DFT results

| Formula | Space group | Method | HSE06 migration barrier of interstitial Cu along the lowest-energy path [eV] |
|---|---|---|---|
| Ca₄HfN₄ | #2 | a search for hops corrected in HSE06 (with a learned potential, which alone relaxed some or all structures) | 1.977 |
| CaGa₂O₄ (calcium gallate) | #4 | a search for hops corrected in HSE06 (with a learned potential, which alone relaxed some or all structures) | 1.333 |